the NbIr (100) [P4/mmm]/ZrMo2O8 (001) [C2/c] interface was studied in r2SCAN+rVV10 (remark: this method failed a lab check: work of separation), where its work of separation equals 2.89 J/m². Cmcm TiSi2(001) on I41/amd ThCl4(101) was studied in r2SCAN+rVV10 (remark: this method failed a lab check: work of separation), where its work of separation equals 0.615 J/m². the CdSnP2 (110) [I-42d]/BaSnO3 (110) [Pm-3m] interface was studied in r2SCAN+rVV10, where its work of separation equals 1.36 J/m², its shortest distance across equals 2.07 Å and its interface dipole equals 0.441 eV. Fm-3m Au(110) on Cmce FeSi2(110) was studied in r2SCAN+rVV10 (remark: this method failed a lab check: work of separation), where its work of separation equals 2.70 J/m². Within r2SCAN+rVV10, the YSi (001) [Cmcm]/HoS (100) [Fm-3m] interface is found to have a work of separation of 1.33 J/m², a shortest distance across of 2.82 Å and a contact potential of 0.751 eV. Within r2SCAN+rVV10, the Cu3Al (100) [Pmmn]/Cu (111) [Fm-3m] interface is found to have a work of separation of 3.57 J/m², a shortest distance across of 2.53 Å and a contact potential of -0.0858 eV. Within r2SCAN+rVV10, Fm-3m HfN(100) on Fm-3m Rh(111) is found to have a work of separation of 3.92 J/m², a shortest distance across of 2.60 Å and a contact potential of -2.99 eV. the AuSn4 (010) [Ccce]/NbB2 (11-20) [P6/mmm] interface was studied in r2SCAN+rVV10, where its work of separation equals 1.83 J/m², its shortest distance across equals 2.22 Å and its contact potential equals -0.55 eV. Cr (110) on a C-terminated antiperovskite-structured Ti3AlC (111) substrate was studied in r2SCAN+rVV10, where its work of separation equals 4.77 J/m², its work of adhesion (at most twice the metal's surface energy) equals 4.77 J/m², its contact angle equals 58.5 degrees and its spacing equals 1.18 Å. Rh (111) on a Si3N4 (0001) (α-silicon nitride type) substrate was studied in r2SCAN+rVV10 (remark: this method failed its lab check), where its work of separation equals 2.13 J/m², its work of adhesion (at most twice the metal's surface energy) equals 2.13 J/m² and its contact angle equals 102 degrees. the Pd13Te3 (100) [Fd-3m]/Sr2ZnN2 (001) [I4/mmm] interface was studied in r2SCAN+rVV10 (remark: this method failed a lab check: work of separation), where its work of separation equals 1.55 J/m². Within r2SCAN+rVV10, the Pt (111) [Fm-3m]/ZnTe (110) [F-43m] interface, lattice match 2 (remark: this method failed a lab check: work of separation) is found to have a work of separation of 1.84 J/m². Within r2SCAN+rVV10, the Ti5Si4 (001) [P41212]/NiSi (001) [Pnma] interface is found to have a work of separation of 3.59 J/m², a shortest distance across of 2.16 Å and a contact potential of -0.558 eV. Within r2SCAN+rVV10, R-3m NiBr2(0001) on Fd-3m Ge(111) is found to have a work of separation of 0.400 J/m², a shortest distance across of 3.59 Å and an interface dipole of -0.228 eV. Within r2SCAN+rVV10, the Nb4N5 (001) [I4/m]/NbN (100) [Fm-3m] interface is found to have a work of separation of 3.42 J/m², a shortest distance across of 2.17 Å and a contact potential of 0.226 eV. Within r2SCAN+rVV10, F-43m CdTe(110) on Pnma LaScO3(100) is found to have a work of separation of 0.48 J/m², a shortest distance across of 2.20 Å and an interface dipole of 0.95 eV. F-43m CdSe(110) on F-43m InAs(110) was studied in r2SCAN+rVV10, where its work of separation equals 1.14 J/m², its shortest distance across equals 2.60 Å and its interface dipole equals 0.227 eV. Within r2SCAN+rVV10, the Mg2Sn (110) [Fm-3m]/ZrMo2O8 (001) [C2/c] interface is found to have a work of separation of 1.72 J/m², a shortest distance across of 1.89 Å and an interface dipole of -1.29 eV. Within r2SCAN+rVV10, the YIr2 (110) [Fd-3m]/Pt (110) [Fm-3m] interface, lattice match 3 is found to have a work of separation of 5.40 J/m², a shortest distance across of 2.68 Å and a contact potential of -0.971 eV. the GeSb2Te4 (0001) [R-3m]/TaON (100) [P21/c] interface was studied in r2SCAN+rVV10, where its work of separation equals 0.304 J/m², its shortest distance across equals 3.03 Å and its interface dipole equals -0.482 eV. Within r2SCAN+rVV10, the PtSi (011) [Pnma]/Sr2NBr (0001) [R-3m] interface (remark: this method failed a lab check: work of separation) is found to have a work of separation of 0.35 J/m². Within r2SCAN+rVV10, the RbNdS2 (0001) [R-3m]/Ba2ZnN2 (110) [I4/mmm] interface is found to have a work of separation of 0.21 J/m², a shortest distance across of 3.14 Å and an interface dipole of -0.56 eV. the MgO (100) [Fm-3m]/CdS (100) [F-43m] interface was studied in r2SCAN+rVV10, where its work of separation equals 0.650 J/m², its shortest distance across equals 2.33 Å and its interface dipole equals -0.666 eV. Within r2SCAN+rVV10, Pbcn CaNb2O6(010) on R-3 MgTiO3(01-12), fit 2 is found to have a work of separation of 1.84 J/m², a shortest distance across of 1.93 Å and an interface dipole of 0.669 eV.